When Li₂Ru₂Ge₂B in I4mm, tetragonal is calculated with r2SCAN meta-GGA, the unit cell volume is 218.8 Å³ and the number of atoms in the cell is 14.
When In₂Al₂N₃P in P3m1, trigonal is calculated with HSE06 hybrid DFT, the unit cell volume is 118.1 Å³ and the number of formula units Z is 1.
When ordered Hf₀.₅Zr₀.₅O₂ in P2/c, monoclinic is calculated with PET-OMAD-S (machine-learned potential), the unit cell volume (12 atoms) is 167.7 Å³.
We ran SevenNet-l3i5 (machine-learned potential) on SrHfO₃ in P4/mbm, tetragonal and found that its unit cell volume (10 atoms) is 139.5 Å³ and its volume per atom is 13.95 Å³.